Calculations on La2PtGa7 (P-4m2) with r2SCAN yield a V_zz(La) of -3.40 ×10²¹ V/m², an electric field gradient asymmetry η at the lanthanum nucleus of 0.02, a La quadrupolar coupling constant C_Q (absolute value) of 17.0 MHz and a highest nuclear quadrupole resonance frequency of lanthanum of 3.63 MHz.